According to rVV10, orthorhombic SO2 (Aea2) (at 3 gigapascals) has a theoretical smallest direct gap of 2.894 eV.
At the r2SCAN+rVV10 level, rhombohedral Tb7RuI12 (R-3) shows a partial DOS of Tb 5d states at EF per eV and Tb atom of 0.62, a partial DOS of Ru 4d states at EF per eV and Ru atom of 0.026 and a partial DOS of I 5p states at EF per eV and I atom of 0.046.
At the r2SCAN-L level, tetragonal PbSiP2 (I-42d) (remark: doubtful: it includes the strain energy of another functional's geometry) shows an E_f of -0.07 eV/atom.
At the r2SCAN+U+rVV10 level, rhombohedral CaMnIn2Cl6 (R-3) shows a DOS effective mass md* of the conduction band of 1.2 m_e, an effective density of states in the conduction band at room temperature of 3.4e+19 cm⁻³, an energy offset of the next same-spin conduction band of 0.19 eV, a mh of 2.1 m_e, a valence-band density-of-states effective mass of 7.1 m_e and an effective density of states at the valence band edge at room temperature of 4.8e+20 cm⁻³.
At the r2SCAN with spin–orbit coupling level, MnFeCo2Ga4 (C2/m) shows a m_orb(Fe) for M ∥ b of 0.065 μB, a m_orb(Co) for M ∥ b of 0.075 μB, a Fe orbital moment for magnetization along [−0.01 0 1] of 0.062 μB and a Co orbital moment for magnetization along [−0.01 0 1] of 0.074 μB.
According to r2SCAN with spin–orbit coupling, electrons as charge carriers in monoclinic K2Cu2ThS4 (C2/m) (remark: The undoped crystal's own electrons and holes change the coefficient by 10 μV/K or more up to 10¹⁸ per cm³ at 900 K, and the second set's often at heavier doping and lower temperature too. Those values hang on the gap, and on giving electrons and holes the same relaxation time. r2SCAN usually makes a gap too narrow. HSE06 gives these bands a gap of 1.95 eV) has a Seebeck coefficient (1e+18 cm⁻³ doping, 900 K) of -650 μV K⁻¹, a Seebeck coefficient (1e+19 cm⁻³ doping, 900 K) of -465 μV K⁻¹, a Seebeck coefficient (1e+20 cm⁻³ doping, 900 K) of -267 μV K⁻¹ and a Seebeck coefficient (1e+21 cm⁻³ doping, 900 K) of -80 μV K⁻¹.
At the r2SCAN with spin–orbit coupling level, tetragonal Bi2O2S (I4/mmm) (remark: The undoped crystal's own electrons and holes change the coefficient by 10 μV/K or more up to 10¹⁹ per cm³ at 900 K, and the second set's often at heavier doping and lower temperature too. Those values hang on the gap, and on giving electrons and holes the same relaxation time. r2SCAN usually makes a gap too narrow. HSE06 gives these bands a gap of 1.27 eV) shows a Sa (undoped, 600 K) of -306 μV K⁻¹, a Sa (undoped, 900 K) of -182 μV K⁻¹, an intrinsic Seebeck coefficient along the c axis at 600 K of -661 μV K⁻¹ and an intrinsic Seebeck coefficient along the c axis at 900 K of -422 μV K⁻¹.
At the r2SCAN+rVV10 level, RbTaSiS5 (P-1) shows an elastic tensor component C24 of -6.9 GPa, an elastic tensor component C25 of 0.8 GPa, an elastic tensor component C26 of -1.8 GPa, an elastic tensor component C34 of -20.6 GPa, an elastic tensor component C35 of 0.5 GPa and an elastic tensor component C36 of -1.0 GPa.
According to HSE06 with spin–orbit coupling, hole carriers in monoclinic Ca3Ga2N4 (C2/c) has a Seebeck coefficient (1e+18 cm⁻³ doping, 300 K) of 475 μV K⁻¹, a Seebeck coefficient (1e+19 cm⁻³ doping, 300 K) of 281 μV K⁻¹, a Seebeck coefficient (1e+20 cm⁻³ doping, 300 K) of 116 μV K⁻¹ and a Seebeck coefficient (1e+21 cm⁻³ doping, 300 K) of 48 μV K⁻¹.
At the DFT (r2SCAN) level, hexagonal BaPd3Ag2 (P6/mmm) shows a partial DOS of Ba 5d states at EF per eV and Ba atom of 0.15, a partial DOS of Pd 4d states at EF per eV and Pd atom of 0.35 and a partial DOS of Ag 4d states at EF per eV and Ag atom of 0.031.
At the DFT (r2SCAN) level, tetragonal Y3CuAg2 (P4/mmm) shows an elastic tensor component C11 of 112 GPa, an elastic tensor component C12 of 51.6 GPa, an elastic tensor component C13 of 55.2 GPa, an elastic tensor component C33 of 110 GPa, an elastic tensor component C44 of 35.1 GPa and an elastic tensor component C66 of 33.8 GPa.
At the DFT (r2SCAN) level, hexagonal LaHfAu2Ga2 (P-6m2) shows an E_f of -0.73 eV/atom.
At the r2SCAN shifted to the HSE06 gap with spin–orbit coupling level, monoclinic Na3Bi2SbS6 (C2/m) shows a refractive index n at 36° from [100] (λ = 589 nm) of 3.24, a refractive index nb at 589 nm of 3.89 and a n(589 nm) at 51° from c of 3.98.
At the DFT (r2SCAN) level, tetragonal TaCuP2 (I-42d) shows a D_calc of 6.36 g/cc, an energy above the convex hull of competing phases of 453 meV atom⁻¹ and a DOS(EF) of 0.15 per eV per atom.
At the DFT (r2SCAN) level, monoclinic FeV2Se4 (Cm) (T = 600 K) shows a lattice contribution to the thermal conductivity along a within one grain of size 100 nm of 1.1 W/m-K, a b-axis lattice thermal conductivity of a single 100 nm grain of 1.6 W/m-K and a single-grain lattice thermal conductivity κl (c axis, 100 nm grain) of 0.96 W/m-K.
At the DFT (r2SCAN) level, monoclinic ordered SrCd2Al0.5In0.5Si (C2) shows a lowest zone-centre optic mode frequency (negative when imaginary) of 49.98 cm-1.